At the GW (G0W0 from r2SCAN) level, Lu4 O9 Sr3 (R32, rhombohedral) shows a Z_VBM of 0.77 and a quasiparticle renormalization factor Z at the CBM of 0.84. According to r2SCAN meta-GGA, Ag2 Ti1 Zr2 (Cmmm, orthorhombic) has a volume per atom of 20.2 Å3/atom.